Simulation summary

cubic Cu6 Nb1 S8 Ta1 [F4̄3m], gap: HSE06, wavelength: 589, thickness: 500; r2SCAN with independent particles and HSE06's gap, at long wavelengths; independent-particle refractive index in the long-wavelength limit 2.51; zero-frequency birefringence at the independent-particle level 0.000
cubic Cd4 S3 Se1 [P4̄3m]; DFT-PBE; enthalpy of mixing ΔH_mix from the F4̄3m end members CdS and CdSe 4.719 meV/atom
tetragonal bismuth oxyfluoride [P4/nmm]; DFT-PBE; ρ_calc 9.80 g/cm^3; formation energy with respect to competing phases 171 meV/atom; cohesive energy 3.90 eV per atom [experiment: density = 9 g/cm³ (zavaritskite, synthetic)]
tetragonal Ge1 Li2 N2 [I4̄2d]; DFT (r2SCAN); calculated min. direct gap 3.57 eV
Li3Cu2SbO6 [C2/c], compare: mixture; LDA against the same mixture relaxed again; energy above the competing phase assemblage in the local-density approximation 46 meV/atom
Sr2Cu3O5 [Cmmm]; r2SCAN+rVV10; calculated min. direct gap 1.00 eV
rhombohedral C1 V1 Zr1 [R3m]; SevenNet-l3i5 (machine-learned potential) (remark: without LO-TO splitting); top zone-centre optical mode 603 cm^-1
rhombohedral Br1 Hf1 [R3̄m]; rev-vdW-DF2; V/N 24.1 Å3/atom